Computed values

Compound & Space group & Theory & Remark & Result \\
\hline
Sr3CuVO6 & R-3c & r2SCAN & - & magnetic moment per formula unit 0.00 μB \\
CuCoAlSe4 & P4122 & r2SCAN & - & magnetic moment 0.00 μB/formula unit \\
Cd2Mn2SSe3 & P1 & TPSS & - & total magnetic moment 0.00 μB/formula unit \\
HgMnTe2 & P-3m1 & PBE & another spin order may be lower & magnetic moment per formula unit 2.56 μB \\
Cs2SrPuO4 & P2/m & r2SCAN+U & - & magnetic moment 0.00 μB/formula unit \\
β-Cu2HgI4 & - & r2SCAN+rVV10 & - & magnetic moment 0.00 μB per formula unit \\
AlCrF6 & Fm-3m & r2SCAN & the magnetic order is undecided & magnetic moment per formula unit 3.00 μB \\
Li4Ta7PoO22 & P1 & r2SCANh & - & net magnetic moment 0.00 μB/formula unit \\
Sr9Ni7O21 & R-3c & r2SCAN+U & the magnetic order is undecided & total spin moment 0.00 μB per formula unit \\
KSiF5 & Cm & r2SCAN+rVV10 & - & net magnetisation 0.00 μB per formula unit \\
FeNi4Pt4 & I4/mmm & PBEsol & - & net magnetic moment 6.83 μB per formula unit \\
Mn2Fe3Ti3O12 & P1 & r2SCAN+U & - & total magnetic moment per formula unit 0.00 μB \\
KLa6O9 & R-3m & r2SCAN & - & magnetic moment 0.00 μB per formula unit \\
BC3N & P3m1 & r2SCAN & - & total spin moment 0.04 μB/formula unit \\
Sc2HfN3 & Immm & r2SCAN & - & magnetic moment 0.00 μB per formula unit \\
NiZnGeO4 & Pnma & r2SCAN & - & magnetic moment 0.00 μB/formula unit \\
Tl2NiSnTe4 & I-42m & PBEsol & another spin order may be lower & magnetic moment 0.54 μB per formula unit \\
RbLi2PS4 & I-42m & HSEsol & - & net moment per formula unit 0.00 μB \\
Pd12CoSn3 & P4/mmm & optPBE-vdW & - & net moment per formula unit 3.25 μB \\
TiTaCr & P4/nmm & r2SCAN & - & net magnetic moment 0.00 μB per formula unit \\
PuO3 & Pm-3m & r2SCAN & - & net magnetic moment 2.0 μB/formula unit \\
K3Mn2GeCl9 & P-3m1 & r2SCAN+U+rVV10 & - & net moment 0.00 μB/formula unit \\
Sc2Co3Fe & P63/mmc & r2SCAN & - & net moment per formula unit 5.71 μB \\
rhombohedral K2Sn2O3 & - & r2SCAN & - & net magnetisation 0.00 μB per formula unit \\
MgGeN2 & R-3m & r2SCAN & - & total magnetic moment per formula unit 0.00 μ_B \\
CsNaAgSb & P-3m1 & r2SCAN+rVV10 & - & magnetic moment 0.00 μB per formula unit \\
P2S3 & C2 & r2SCAN+D4 & - & net magnetisation 0.00 μB per formula unit \\
Li9Pd2O4F5 & Immm & r2SCAN+rVV10 & - & total magnetic moment 0.00 μB/formula unit \\
YbFeGe & C2/m & r2SCAN & - & magnetic moment per formula unit 0.00 μB \\
CaTiGeO5 & Cc & r2SCAN & - & net magnetisation 0.00 μB per formula unit \\
NaSr2ReO6 & P21/c & r2SCAN & - & magnetic moment 0.00 μB/formula unit \\
Li2In3Si2As & Imm2 & r2SCAN & - & total spin moment 0.00 μB/formula unit \\